WC-type vanadium(III) nitride (VN) / DFT (r2SCAN) / hull distance: 0.0 meV atom⁻¹ / crystal binding energy relative to isolated atoms: 6.09 eV/atom / total density of states (TDOS) at EF: 0.10 per eV per atom / unrenormalised electronic heat capacity coefficient: 0.48 mJ/(mol K²) / density: 6.36 g cm⁻³; vs experiment: VN (B1, Fm-3m): Sommerfeld coefficient 8.6 mJ/(mol K²) (low-temperature specific heat); VN (phase not stated): density 6.13 g/cm³ (cubic); VN (rock-salt, Fm-3m): cohesive energy 6.25 eV per atom
NbBSe (R-3m), nanosheet, 1 ML / PBEsol+DMFT / Sommerfeld coefficient: 1.659 mJ/(mol K²)
LuB2C2 (P4/mbm) / DFT (r2SCAN) / hull distance: 30 meV atom⁻¹ / crystal binding energy relative to isolated atoms: 6.87 eV/atom / total density of states (TDOS) at EF: 0.15 per eV per atom / unrenormalised electronic heat capacity coefficient: 1.80 mJ/(mol K²) / density: 7.57 g cm⁻³
LaPd2 (Fd-3m) / PBEsol+DMFT / Sommerfeld coefficient: 1.899 mJ/(mol K²)